First-principles data

formula; space group; case; theory; result
Pb5Au2Tb; No. 129; -; PBEsol, harmonic; "ratio of upper to lower edge frequency of the lowest phonon band gap (PBEsol, 1 if no gap) 1; PBEsol zero-point energy 11.7 meV per atom; phonon entropy at 298 K calculated with the PBEsol functional 459.2 J/(mol K)"
NbSiSb; No. 129; element: Sb; PBEsol, harmonic; "ratio of upper to lower edge frequency of the lowest phonon band gap (PBEsol, 1 if no gap) 1; PBEsol zero-point energy 41.5 meV per atom; phonon entropy at 298 K calculated with the PBEsol functional 79.5 J/(mol K); phonon band centre of the Sb sublattice (DFT-PBEsol) 149 1/cm; Sb-sublattice mean force constant with the PBEsol functional 173 N/m; Sb RMS thermal displacement per Cartesian direction at 0 K from PBEsol 0.0321 Å"